LiBiS2 (Fd-3m); DFT-r2SCAN; calculated band gap 2.23 eV
ordered In₀.₇₅Ga₀.₂₅P₀.₅As₀.₅ (Cmm2, #35); PBEsol0; calculated band gap 1.58 eV